First-principles data

At the r2SCAN+rVV10 level, amorphous (HfO2)0.701(Sc2O3)0.299 (remark: a learned potential made the glass) shows a vibrational entropy S_vib at 300 K of 2.30 k_B per atom and a zero-point energy (ZPE) of 68.1 meV per atom. According to r2SCAN meta-GGA, amorphous Ni63B37 (remark: a learned potential made the glass) has a vibrational entropy S_vib at 300 K of 2.63 k_B per atom and a zero-point energy (ZPE) of 58.7 meV per atom. According to r2SCAN+rVV10, amorphous B38C31N20H11 (at.%, 3.148 g/cm3) (remark: a learned potential made the glass; the glass is under strong stress) has a vibrational entropy S_vib at 300 K of 0.509 k_B per atom and a zero-point energy (ZPE) of 177 meV per atom. According to r2SCAN+rVV10, amorphous Ge36Te14S50 (remark: a learned potential made the glass) has a vibrational entropy S_vib at 300 K of 4.13 k_B per atom and a zero-point energy (ZPE) of 36.8 meV per atom. According to r2SCAN+rVV10, amorphous Ge30As32Te38 (remark: a learned potential made the glass) has a vibrational entropy S_vib at 300 K of 5.14 k_B per atom and a zero-point energy (ZPE) of 24.0 meV per atom. According to r2SCAN+rVV10, amorphous (Ta2O5)0.667(HfO2)0.217(SiO2)0.117 (remark: a learned potential made the glass) has a vibrational entropy S_vib at 300 K of 2.41 k_B per atom and a zero-point energy (ZPE) of 73.3 meV per atom. At the r2SCAN+rVV10 level, amorphous Hf0.67Y0.33O1.289N0.364 (remark: a learned potential made the glass) shows a vibrational entropy S_vib at 300 K of 2.54 k_B per atom and a zero-point energy (ZPE) of 64.5 meV per atom. At the r2SCAN+rVV10 level, amorphous (Al2O3)0.361(ZrO2)0.639 (remark: a learned potential made the glass) shows a vibrational entropy S_vib at 300 K of 1.88 k_B per atom and a zero-point energy (ZPE) of 79.5 meV per atom. According to r2SCAN+rVV10, amorphous (B2O3)0.544(La2O3)0.211(SiO2)0.123(TiO2)0.123 (remark: a learned potential made the glass) has a vibrational entropy S_vib at 300 K of 1.95 k_B per atom and a zero-point energy (ZPE) of 105 meV per atom. According to r2SCAN+rVV10, amorphous H50Si30N20 (1.970 g/cm3) (remark: a learned potential made the glass) has a vibrational entropy S_vib at 300 K of 1.156 k_B per atom and a zero-point energy (ZPE) of 164 meV per atom. According to r2SCAN+rVV10, amorphous (La2O3)0.266(Sc2O3)0.173(TiO2)0.331(ZrO2)0.23 (remark: a learned potential made the glass) has a vibrational entropy S_vib at 300 K of 2.47 k_B per atom and a zero-point energy (ZPE) of 63.8 meV per atom. At the r2SCAN+rVV10 level, amorphous Zr43Ta34Hf23 oxide (remark: a learned potential made the glass) shows a vibrational entropy S_vib at 300 K of 2.37 k_B per atom and a zero-point energy (ZPE) of 69.6 meV per atom. According to r2SCAN meta-GGA, amorphous Cu63Ti14Ni7N16 (remark: a learned potential made the glass; the alloy has partly unmixed; some cells are partly ordered) has a vibrational entropy S_vib at 300 K of 3.56 k_B per atom and a zero-point energy (ZPE) of 42.2 meV per atom. According to r2SCAN+rVV10, amorphous (HfO2)0.81(BaO)0.19 (remark: a learned potential made the glass) has a vibrational entropy S_vib at 300 K of 2.68 k_B per atom and a zero-point energy (ZPE) of 63.1 meV per atom. According to r2SCAN+rVV10, amorphous (TiO2)0.471(ZnO)0.325(BaO)0.157(Ta2O5)0.047 (remark: a learned potential made the glass) has a vibrational entropy S_vib at 300 K of 2.53 k_B per atom and a zero-point energy (ZPE) of 66.5 meV per atom. At the r2SCAN+rVV10 level, amorphous (SnO2)0.802(Al2O3)0.198 (remark: a learned potential made the glass) shows a vibrational entropy S_vib at 300 K of 2.08 k_B per atom and a zero-point energy (ZPE) of 75.6 meV per atom. According to r2SCAN+rVV10, amorphous Ti37Ta33Nb30 oxide (remark: a learned potential made the glass) has a vibrational entropy S_vib at 300 K of 2.30 k_B per atom and a zero-point energy (ZPE) of 72.8 meV per atom. At the r2SCAN+rVV10 level, amorphous Ge25As14Te33Se28 (remark: a learned potential made the glass) shows a vibrational entropy S_vib at 300 K of 5.22 k_B per atom and a zero-point energy (ZPE) of 24.4 meV per atom. At the r2SCAN+rVV10 level, amorphous Si0.75Zr0.25O1.607N0.262 (remark: a learned potential made the glass) shows a vibrational entropy S_vib at 300 K of 1.78 k_B per atom and a zero-point energy (ZPE) of 96.4 meV per atom. At the r2SCAN+rVV10 level, amorphous (SnO2)0.484(Ga2O3)0.137(ZnO)0.273(Al2O3)0.106 (remark: a learned potential made the glass) shows a vibrational entropy S_vib at 300 K of 2.29 k_B per atom and a zero-point energy (ZPE) of 71.1 meV per atom. At the r2SCAN+rVV10 level, amorphous (HfO2)0.54(SiO2)0.24(SrO)0.11(ZrO2)0.11 (remark: a learned potential made the glass) shows a vibrational entropy S_vib at 300 K of 2.33 k_B per atom and a zero-point energy (ZPE) of 74.8 meV per atom. At the r2SCAN+rVV10 level, amorphous Si6B77C12N5 (at.%, 1.938 g/cm3) (remark: a learned potential made the glass) shows a vibrational entropy S_vib at 300 K of 1.055 k_B per atom and a zero-point energy (ZPE) of 116 meV per atom. According to r2SCAN+rVV10, amorphous (B2O3)0.418(SiO2)0.582 (remark: a learned potential made the glass) has a vibrational entropy S_vib at 300 K of 1.67 k_B per atom and a zero-point energy (ZPE) of 119 meV per atom. According to r2SCAN+rVV10, amorphous H40Si37B18C5 at 1.777 g/cm³ (remark: a learned potential made the glass; the alloy has partly unmixed) has a vibrational entropy S_vib at 300 K of 1.58 k_B per atom and a zero-point energy (ZPE) of 153 meV per atom.